- FrInO8Se2 (P-3): r²SCAN number of electrons in occupied 5s states per In atom 0.5, In 5s-band center vs. VBM (occupied states) -5.91 eV, number of electrons in occupied 5p states per In atom 0.7, In 5p-band center vs. VBM (occupied states) -4.47 eV, number of electrons in occupied 4p states per Se atom 1.4, Se 4p-band center vs. VBM (occupied states) -5.03 eV
- RuZn5 (Immm): r²SCAN number of electrons in occupied 4d states per Ru atom 8.1, occupied Ru 4d band centre relative to EF -2.09 eV, number of electrons in occupied 3d states per Zn atom 10, occupied Zn 3d band centre relative to EF -7.79 eV
- VNiRuIr (Pmmm): r²SCAN number of electrons in occupied 5d states per Ir atom 7.9, occupied Ir 5d band centre relative to EF -3.82 eV
- Te2TlTm (R-3m): r2SCAN+rVV10 number of electrons in occupied 5p states per Te atom 4.5, Te 5p-band center vs. VBM (occupied states) -2.89 eV
- ScMo3 (Immm): r²SCAN number of electrons in occupied 3d states per Sc atom 1.9, occupied Sc 3d band centre relative to EF -1.69 eV, number of electrons in occupied 4d states per Mo atom 5.3, occupied Mo 4d band centre relative to EF -2.09 eV
- Ga4Sc3Y (P4/mmm): r²SCAN number of electrons in occupied 4p states per Ga atom 2.3, occupied Ga 4p band centre relative to EF -2.64 eV
- HfO7Si2Tl2 (P21/m): r²SCAN number of electrons in occupied 3p states per Si atom 0.9, Si 3p-band center vs. VBM (occupied states) -4.46 eV, number of electrons in occupied 2p states per O atom 5.1, O 2p-band center vs. VBM (occupied states) -2.53 eV
- Au2InSn (Pmmn): r²SCAN number of electrons in occupied 5s states per Sn atom 1.7, occupied Sn 5s band centre relative to EF -7.11 eV, number of electrons in occupied 5p states per Sn atom 2.6, occupied Sn 5p band centre relative to EF -3.36 eV
- C19H16N2 (P-1): r2SCAN+rVV10 number of electrons in occupied 2p states per C atom 2.8, C 2p-band center vs. VBM (occupied states) -5.08 eV, number of electrons in occupied 1s states per H atom 0.7, H 1s-band center vs. VBM (occupied states) -5.92 eV, number of electrons in occupied 2p states per N atom 3.7, N 2p-band center vs. VBM (occupied states) -5.10 eV
- Ba2Pd(PO4)2 (C2/m): r²SCAN number of electrons in occupied 2p states per O atom 5.1, O 2p-band center vs. VBM (occupied states) -3.51 eV
- Cl3MgRb (P63/mmc): r2SCAN+rVV10 number of electrons in occupied 4p states per Rb atom 6.0, Rb 4p-band center vs. VBM (occupied states) -8.62 eV, number of electrons in occupied 3p states per Cl atom 5.8, Cl 3p-band center vs. VBM (occupied states) -1.42 eV
- BO2Tl (P41): r²SCAN number of electrons in occupied 2p states per O atom 4.9, O 2p-band center vs. VBM (occupied states) -3.36 eV
- BaMo2NiO8 (R-3): r2SCAN+U number of electrons in occupied 5p states per Ba atom 5.9, Ba 5p-band center vs. VBM (occupied states) -11.02 eV, number of electrons in occupied 3d states per Ni atom 8.1, Ni 3d-band center vs. VBM (occupied states) -2.07 eV, number of electrons in occupied 4d states per Mo atom 3.4, Mo 4d-band center vs. VBM (occupied states) -3.97 eV
- CuGaInO4 (R3m): r2SCAN+U number of electrons in occupied 4s states per Ga atom 0.5, Ga 4s-band center vs. VBM (occupied states) -7.61 eV, number of electrons in occupied 4p states per Ga atom 0.7, Ga 4p-band center vs. VBM (occupied states) -5.68 eV, number of electrons in occupied 2p states per O atom 5.0, O 2p-band center vs. VBM (occupied states) -4.31 eV
- Au2K3 (Immm): r²SCAN number of electrons in occupied 3p states per K atom 6.0, occupied K 3p band centre relative to EF -15.70 eV, number of electrons in occupied 5d states per Au atom 9.9, occupied Au 5d band centre relative to EF -4.02 eV
- Ta2Nb3 (Fmmm): r²SCAN number of electrons in occupied 5d states per Ta atom 4.0, occupied Ta 5d band centre relative to EF -1.71 eV, number of electrons in occupied 4d states per Nb atom 4.3, occupied Nb 4d band centre relative to EF -1.64 eV
- Cd2ClP3 (C2/c): r²SCAN number of electrons in occupied 4d states per Cd atom 10, Cd 4d-band center vs. VBM (occupied states) -8.47 eV, number of electrons in occupied 3p states per P atom 3.8, number of electrons in occupied 3p states per Cl atom 5.7, Cl 3p-band center vs. VBM (occupied states) -3.11 eV
- B10CoTh2 (Pbam): r²SCAN number of electrons in occupied 2p states per B atom 2.4, occupied B 2p band centre relative to EF -5.34 eV
- SrPd4P2 (P42/mnm): r²SCAN number of electrons in occupied 4d states per Pd atom 9.3, occupied Pd 4d band centre relative to EF -3.35 eV, number of electrons in occupied 3p states per P atom 3.8, occupied P 3p band centre relative to EF -4.17 eV
- Al2MgZr2 (P4/mbm): r²SCAN number of electrons in occupied 4d states per Zr atom 3.3, occupied Zr 4d band centre relative to EF -1.69 eV, number of electrons in occupied 3p states per Al atom 2.6, occupied Al 3p band centre relative to EF -2.41 eV
- AgCl6PbRb2 (P21/c): r2SCAN+rVV10 number of electrons in occupied 6p states per Pb atom 1.4, number of electrons in occupied 3p states per Cl atom 5.6, occupied Cl 3p band centre relative to EF -2.58 eV
- Y6Sb2Te3Se (C2/m): r2SCAN+rVV10 number of electrons in occupied 5s states per Te atom 1.6, occupied Te 5s band centre relative to EF -12.74 eV, number of electrons in occupied 5p states per Te atom 4.6, occupied Te 5p band centre relative to EF -4.39 eV, number of electrons in occupied 4p states per Se atom 4.6, occupied Se 4p band centre relative to EF -5.33 eV
- SrSnTe2 (P4/mmm): r2SCAN+rVV10 number of electrons in occupied 5s states per Sn atom 1.9, Sn 5s-band center vs. VBM (occupied states) -6.30 eV, number of electrons in occupied 5p states per Sn atom 1.9, number of electrons in occupied 5s states per Te atom 1.8, Te 5s-band center vs. VBM (occupied states) -10.95 eV, number of electrons in occupied 5p states per Te atom 4.9
- F5MoRa (P212121): r2SCAN+U number of electrons in occupied 4d states per Mo atom 3.9, Mo 4d-band center vs. VBM (occupied states) -2.62 eV, number of electrons in occupied 2p states per F atom 5.7, F 2p-band center vs. VBM (occupied states) -4.32 eV
- LaAuGe3 (I4mm): r²SCAN number of electrons in occupied 5d states per La atom 2.0, occupied La 5d band centre relative to EF -3.30 eV, number of electrons in occupied 4f states per La atom 0.2, occupied La 4f band centre relative to EF -1.66 eV, number of electrons in occupied 5d states per Au atom 9.5, occupied Au 5d band centre relative to EF -5.77 eV
- AlCu5Si (Cmcm): r²SCAN number of electrons in occupied 3d states per Cu atom 9.7, occupied Cu 3d band centre relative to EF -3.87 eV, number of electrons in occupied 3p states per Al atom 2.8, occupied Al 3p band centre relative to EF -4.06 eV, number of electrons in occupied 3p states per Si atom 3.4, occupied Si 3p band centre relative to EF -4.71 eV
- Ba2Ga2Sr (P-3m1): r²SCAN number of electrons in occupied 5p states per Ba atom 6.0, occupied Ba 5p band centre relative to EF -14.35 eV, number of electrons in occupied 4s states per Ga atom 1.7, occupied Ga 4s band centre relative to EF -5.70 eV, number of electrons in occupied 4p states per Ga atom 2.9, occupied Ga 4p band centre relative to EF -1.14 eV
- Ta5Au (Cmmm): r²SCAN number of electrons in occupied 5d states per Ta atom 4.0, occupied Ta 5d band centre relative to EF -1.94 eV, number of electrons in occupied 5d states per Au atom 9.4, occupied Au 5d band centre relative to EF -5.74 eV
- AlC2GeTa4 (P-6m2): r²SCAN number of electrons in occupied 5d states per Ta atom 4.0, occupied Ta 5d band centre relative to EF -3.68 eV, number of electrons in occupied 3p states per Al atom 2.2, occupied Al 3p band centre relative to EF -3.39 eV, number of electrons in occupied 4s states per Ge atom 1.3, occupied Ge 4s band centre relative to EF -9.51 eV
- GaLiO6Si2 clinopyroxene (C2/c): r²SCAN number of electrons in occupied 4s states per Ga atom 0.5, Ga 4s-band center vs. VBM (occupied states) -6.12 eV, number of electrons in occupied 4p states per Ga atom 0.8, Ga 4p-band center vs. VBM (occupied states) -3.97 eV, number of electrons in occupied 3p states per Si atom 0.9, Si 3p-band center vs. VBM (occupied states) -4.36 eV
- K2O3Pd (P63/mcm): r²SCAN number of electrons in occupied 3p states per K atom 5.9, K 3p-band center vs. VBM (occupied states) -12.88 eV, number of electrons in occupied 4d states per Pd atom 7.9, Pd 4d-band center vs. VBM (occupied states) -3.59 eV, number of electrons in occupied 2p states per O atom 5.0, O 2p-band center vs. VBM (occupied states) -2.37 eV
- CuP3O9 (Cc): r²SCAN number of electrons in occupied 3d states per Cu atom 8.8, Cu 3d-band center vs. VBM (occupied states) -3.47 eV, number of electrons in occupied 3p states per P atom 1.1, P 3p-band center vs. VBM (occupied states) -6.00 eV, number of electrons in occupied 2p states per O atom 5.0, O 2p-band center vs. VBM (occupied states) -3.11 eV